First-principles data

| compound | space group | method | remark | total spin moment [μB/formula unit] |
|---|---|---|---|---|
| intermetallic Co₂PtCu | #99 | DFT (LDA) | another spin order may be lower | 3.36 |